First-principles data

- amorphous InGaZnO4, osmium-on-indium substitution (Os_{In}), averaged over sites, E_F = E_VBM, μ_Os from hcp Os and μ_In from tetragonal In: r2SCAN (remark: the same calculation in HSE06 failed its lab check; a learned potential made the glass) formation energy (charge +3) -0.08 eV, formation energy (charge +2) 0.23 eV, formation energy (charge +1) 1.59 eV, formation energy (charge 0) 3.82 eV, formation energy (charge -1) 6.50 eV
- amorphous TiO2, scandium-on-titanium substitution (Sc_{Ti}), site-averaged, E_F at the VBM, relative to hcp Sc and ω-Ti: r2SCAN (remark: the same calculation in HSE06 failed its lab check; a learned potential made the glass) formation energy (charge 0) 1.28 eV, formation energy (charge -1) 1.77 eV
- amorphous ZrO2, Au on Zr's site, mean over sites, Fermi level at the valence band's top, against fcc Au and ω-Zr: r2SCAN (remark: the same calculation in HSE06 failed its lab check; a learned potential made the glass) formation energy (charge 0) 12.49 eV, formation energy (charge -1) 13.06 eV, formation energy (charge -2) 15.31 eV, formation energy (charge -3) 17.09 eV
- amorphous TeO2, oxygen vacancy (V_{O}), site-averaged, E_F − E_VBM = 0, O2 molecules as the reservoir: HSE06 (remark: this method failed its lab check; a learned potential made the glass) formation energy (charge +2) -2.22 eV, formation energy (charge +1) 0.25 eV, formation energy (charge 0) 1.82 eV, formation energy (charge -1) 4.82 eV, formation energy (charge -2) 6.92 eV
- amorphous GeO2, hydrogen-on-oxygen substitution (H_{O}), arithmetic mean over sites, Fermi level at E_V, with respect to molecular H2 and molecular O2: HSE06 (remark: this method failed its lab check; a learned potential made the glass) formation energy (charge +1) 0.11 eV, formation energy (charge 0) 3.91 eV, formation energy (charge -1) 7.80 eV
- amorphous SiO2, Gd on Si's site, mean over sites, Fermi level at the valence band's top, against hcp Gd and Si: r2SCAN (remark: the same calculation in HSE06 failed its lab check; a learned potential made the glass) formation energy (charge 0) 2.04 eV, formation energy (charge -1) 3.36 eV
- amorphous ZnSnO3, boron in an interstitial position (B_{i}), site average, Fermi energy at the valence-band edge, α-rhombohedral B reference: r2SCAN (remark: the same calculation in HSE06 failed its lab check; a learned potential made the glass) formation energy (charge +3) -6.71 eV
- amorphous ZrSiO4, H on O's site, mean over sites, Fermi level at the valence band's top, against H2 molecules and O2 molecules: HSE06 (remark: this method failed its lab check; a learned potential made the glass; the carrier often lies away from the defect) formation energy (charge 0) 5.67 eV, formation energy (charge -1) 10.21 eV